DFT results

K4TcO4 in No. 12; r2SCAN; largest spin moment within a sphere 0.48 μB
Ba2CuTeO6 in No. 139; r2SCAN+U; mean Bader charge (Ba) 1.60 e; mean Bader charge (Cu) 1.30 e; mean Bader charge (Te) 3.37 e; mean Bader charge (O) -1.31 e
HfSe in No. 109; r2SCAN; electrons per atom (filled shells, Hf 5d) 3.2; band centre from the Fermi level (filled shells, Hf 5d) -3.55 eV; electrons per atom (filled shells, Se 4p) 4.4; band centre from the Fermi level (filled shells, Se 4p) -5.79 eV
MnTiGeO6 in No. 102; r2SCAN+U; Curie Weiss temperature 5.0 K